1. orthorhombic LuSI (space group Pmmn): PBE magnetic moment 0.00 μB per formula unit
2. C15 LuRh2: LAK magnetic moment 0.00 μB per formula unit
3. orthorhombic NaCdP (space group Pnma): optB86b-vdW magnetic moment 0.00 μB per formula unit
4. orthorhombic Fe2TlTe3 (space group Cmcm): LDA (remark: another spin order may be lower) magnetic moment 3.23 μB per formula unit
5. cubic LiCo2S4 (space group Fd-3m): r2SCAN magnetic moment 0.00 μB per formula unit
6. tetragonal La2Cu3Al5 (space group P4mm): r2SCAN magnetic moment 0.00 μB per formula unit
7. tetragonal CuGaBr4 (space group P-42c): r2SCAN magnetic moment 0.00 μB per formula unit
8. monoclinic Ca3Mn2B10 (space group P2/m): r2SCAN magnetic moment 0.00 μB per formula unit
9. brownmillerite-type Sr2Co2O5 (space group Ima2): r2SCAN (remark: in its own antiferromagnetic order) magnetic moment 0.00 μB per formula unit
10. PtTe5 (space group P2/m): r2SCAN+rVV10 magnetic moment 0.00 μB per formula unit
11. Na2AgP (space group Cmcm): r2SCAN+rVV10 magnetic moment 0.00 μB per formula unit
12. Hf2Mo2N (space group Fd-3m): r2SCAN magnetic moment 0.00 μB per formula unit
13. tetragonal Ce2Pt4ZnAl3 (space group P-4m2): LDA (remark: another spin order may be lower) magnetic moment 0.73 μB per formula unit
14. tetragonal iron monoboride (space group I4_1/amd): PBEsol magnetic moment 1.31 μB per formula unit
15. rhombohedral ScWN3 (space group R3c): r2SCAN magnetic moment 0.00 μB per formula unit
16. trigonal W3Zn5Al10 (space group P321): r2SCAN+rVV10 magnetic moment 0.00 μB per formula unit
17. NaAl(CO3)(OH)2 (space group Imma): r2SCAN magnetic moment 0.00 μB per formula unit
18. rhombohedral Y16Mg3Ni4Al (space group R3m): r2SCAN magnetic moment 1.43 μB per formula unit
19. Nb4V2BC4 (space group C2/m): PBE magnetic moment 0.00 μB per formula unit
20. orthorhombic CaNb2O4 (space group Cmm2): r2SCAN magnetic moment 0.00 μB per formula unit
21. orthorhombic Fe2Co3MnNi2 (space group Pmmm): rVV10 (remark: another spin order may be lower) magnetic moment 13.41 μB per formula unit
22. monoclinic VSiO3 (space group C2/c): r2SCAN+U magnetic moment 0.00 μB per formula unit
23. monoclinic La3NiSn3 (space group C2/m): r2SCAN magnetic moment 0.95 μB per formula unit
24. tetragonal ScMn3Pd12 (space group P4/mmm): rMS-RPBEl (remark: another spin order may be lower) magnetic moment 14.17 μB per formula unit
25. hexagonal Th2FeP2 (space group P6_3/mmc): r2SCAN+rVV10 (remark: the magnetic order is undecided) magnetic moment 1.49 μB per formula unit
26. monoclinic FeRu2Si2 (space group C2/m): PBE magnetic moment 2.02 μB per formula unit
27. monoclinic Co3ZnF8 (space group P2/m): r2SCAN (remark: another spin order may be lower) magnetic moment 9.0 μB per formula unit
28. cubic MnRh2Ti (space group Fm-3m): PBE magnetic moment 4.78 μB per formula unit
29. monoclinic Y2CrFeO6 (space group P2_1/c): r2SCAN magnetic moment 2.0 μB per formula unit
30. vacancy-ordered double perovskite cesium hexachloromolybdate(IV): HSE06 magnetic moment 2.00 μB per formula unit
31. orthorhombic In4Si (space group Cmcm): r2SCAN magnetic moment 0.00 μB per formula unit
32. Y5SbTe4 (space group I4/m): r2SCAN+rVV10 magnetic moment 0.00 μB per formula unit